Calculated properties

According to r²SCAN, intermetallic Ba2MgPt2 (Ibam) has an energy above hull of 79 meV/atom, a cohesive energy of 4.16 eV/atom, a states at Fermi level of 0.45 per eV per atom, an unenhanced Sommerfeld coefficient of 5.30 mJ/(mol K²), a density of 7.63 g/cm³ and a formation energy with spin-orbit coupling of -0.673 eV/atom.
At the r²SCAN level, Y4UAs5 (I4/m) shows an energy above hull of 6 meV/atom, a cohesive energy of 5.32 eV/atom, a states at Fermi level of 0.28 per eV per atom, an unenhanced Sommerfeld coefficient of 6.6 mJ/(mol K²), a density of 6.47 g/cm³ and a formation energy with spin-orbit coupling of -1.686 eV/atom.
According to r²SCAN, intermetallic La4Pt3Ga (Pmm2) has an energy above hull of 27 meV/atom, a cohesive energy of 5.55 eV/atom, a states at Fermi level of 0.74 per eV per atom, an unenhanced Sommerfeld coefficient of 14.00 mJ/(mol K²), a density of 9.67 g/cm³ and a formation energy with spin-orbit coupling of -1.077 eV/atom.
According to r²SCAN, Ni5Si2P3 (Pbca) has an energy above hull of 32 meV/atom, a cohesive energy of 4.73 eV/atom, a states at Fermi level of 0.29 per eV per atom, an unenhanced Sommerfeld coefficient of 6.9 mJ/(mol K²) and a density of 5.99 g/cm³.
According to r²SCAN, intermetallic Zr4TiCu (P4/mmm) has an energy above hull of 54 meV/atom, a cohesive energy of 5.23 eV/atom, a states at Fermi level of 0.96 per eV per atom, an unenhanced Sommerfeld coefficient of 13.56 mJ/(mol K²) and a density of 6.43 g/cm³.
At the r²SCAN level, Ni3Si4 (nickel silicide) (C2/m) shows an energy above hull of 60 meV/atom, a cohesive energy of 5.02 eV/atom, a states at Fermi level of 0.32 per eV per atom, an unenhanced Sommerfeld coefficient of 5.32 mJ/(mol K²) and a density of 5.48 g/cm³.
At the r²SCAN level, Sc3Au4Si4 (scandium gold silicide) (Immm) shows an energy above hull of 51 meV/atom, a cohesive energy of 4.67 eV/atom, a states at Fermi level of 0.22 per eV per atom, an unenhanced Sommerfeld coefficient of 5.7 mJ/(mol K²), a density of 8.95 g/cm³ and a formation energy with spin-orbit coupling of -0.651 eV/atom.
According to r²SCAN, SrMn2Ge2 (strontium manganese germanide) (I4/mmm) has an energy above hull of 0.0 meV/atom, a cohesive energy of 3.72 eV/atom, a states at Fermi level of 0.18 per eV per atom, an unenhanced Sommerfeld coefficient of 2.15 mJ/(mol K²) and a density of 5.62 g/cm³.
According to r²SCAN, TaPd4Au3 (C2/m) has an energy above hull of 9 meV/atom, a cohesive energy of 4.61 eV/atom, a states at Fermi level of 0.49 per eV per atom, an unenhanced Sommerfeld coefficient of 9.28 mJ/(mol K²), a density of 15.55 g/cm³ and a formation energy with spin-orbit coupling of -0.296 eV/atom.
At the r²SCAN level, CoNbS2 (cobalt niobium sulfide) (P21/c) shows an energy above hull of 152 meV/atom, a cohesive energy of 5.12 eV/atom, a states at Fermi level of 0.20 per eV per atom, an unenhanced Sommerfeld coefficient of 1.92 mJ/(mol K²) and a density of 5.78 g/cm³.
At the r²SCAN level, HfZrC (C2/m) shows an energy above hull of 58 meV/atom, a cohesive energy of 7.26 eV/atom, a states at Fermi level of 0.60 per eV per atom, an unenhanced Sommerfeld coefficient of 4.23 mJ/(mol K²), a density of 9.19 g/cm³ and a formation energy with spin-orbit coupling of -0.707 eV/atom.
At the r²SCAN level, Ca2RhIrSi2 (calcium rhodium iridium silicide) (Ibam) shows an energy above hull of 25 meV/atom, a cohesive energy of 5.23 eV/atom, a states at Fermi level of 0.44 per eV per atom, an unenhanced Sommerfeld coefficient of 6.18 mJ/(mol K²), a density of 6.10 g/cm³ and a formation energy with spin-orbit coupling of -0.879 eV/atom.
According to r²SCAN, Sc5Ti3N8 (scandium titanium nitride) (R-3m) has an energy above hull of 4 meV/atom, a cohesive energy of 6.62 eV/atom, a states at Fermi level of 0.27 per eV per atom, an unenhanced Sommerfeld coefficient of 10.2 mJ/(mol K²) and a density of 4.73 g/cm³.
At the r²SCAN level, intermetallic Ca2Pd2Au15 (R-3m) shows an energy above hull of 41 meV/atom, a cohesive energy of 3.63 eV/atom, a states at Fermi level of 0.29 per eV per atom, an unenhanced Sommerfeld coefficient of 13.1 mJ/(mol K²), a density of 14.74 g/cm³ and a formation energy with spin-orbit coupling of -0.290 eV/atom.
According to r²SCAN, Sc2AuAlC (P4/mmm) has an energy above hull of 65 meV/atom, a cohesive energy of 5.21 eV/atom, a states at Fermi level of 0.53 per eV per atom, an unenhanced Sommerfeld coefficient of 6.30 mJ/(mol K²), a density of 6.72 g/cm³ and a formation energy with spin-orbit coupling of -0.686 eV/atom.
At the r²SCAN level, intermetallic TmRuGa3 (Pm-3m) shows an energy above hull of 0.0 meV/atom, a states at Fermi level of 0.30 per eV per atom, an unenhanced Sommerfeld coefficient of 3.55 mJ/(mol K²) and a density of 9.41 g/cm³.